Computed values

Within AM05, monoclinic Al2In3PSb4 in C2, no. 5 (remark: doubtful: it includes the strain energy of another functional's geometry) is found to have a formation energy of -0.14 eV per atom.
Within HSE06, monoclinic GeRbSe3V in P2_1/m, no. 11 is found to have a computed lowest direct bandgap of 0.25 eV.
a-Al-Zr-Hf-O-N (cation ratio Al:Zr:Hf = 56:26:18, N/(N+O) = 0.5) was studied in r2SCAN+rVV10 (remark: a learned potential made the glass), where its material density equals 5.29 g/cm^3.
Within r2SCAN+rVV10, monoclinic Br6Pb2Pd in P2_1/c, no. 14 is found to have a modulus of elasticity in shear of 11.0 GPa, a Young's modulus of 29.1 GPa, a negative ratio of transverse to axial strain of 0.33, a D_calc of 6.35 g/cm^3, a hydrostatic bulk modulus of 27.4 GPa and an A^U of 1.6.